{"compound": "LiCaSb", "space_group": "Pnma", "system": "temperature: 300, doping: 20", "method": "a constant relaxation time in r2SCAN with spin-orbit coupling", "Seebeck coefficient at 300 K and an electron concentration of 10²⁰ cm⁻³ in the constant relaxation time approximation [uV/K]": -155, "Seebeck coefficient at 300 K and a hole concentration of 10²⁰ cm⁻³ in the constant relaxation time approximation [uV/K]": 62}